Calculations on CuZn2Ga (space group Pnma) with a learned potential, quasi-harmonic to first order, on a structure that the potential relaxed and DFT didn't yield an average linear thermal expansion coefficient at 300 K (machine-learning potential) of 26.8 ×10⁻⁶ K⁻¹, a Grüneisen γ (300 K, ML potential) of 2.37, a thermal pressure coefficient at 300 K from a machine-learning potential of 6.72 MPa/K, a MLIP-predicted coefficient of thermal expansion αa at 300 K of 3.1 ×10⁻⁶ K⁻¹, a coefficient of thermal expansion in the b direction at 300 K calculated with a machine learning interatomic potential of 72.5 ×10⁻⁶ K⁻¹ and a linear thermal expansion coefficient αc at 300 K calculated with a machine learning interatomic potential of 4.8 ×10⁻⁶ K⁻¹. With PBE+D3(BJ), we obtain for a nanosheet of GaTe (two layers, parallel, Te over Te) an interlayer binding energy of the bilayer of 0.188 J m-2. With r2SCAN meta-GGA, we obtain for Ba3Er4O9 (space group R32) a density of 7.69 g/cm^3 and an E_compound − E_competing phases of 11 meV/atom. Calculations on SrAg2O2 (space group I41/amd) with r2SCAN meta-GGA yield a ΔHf of -1.28 eV atom⁻¹.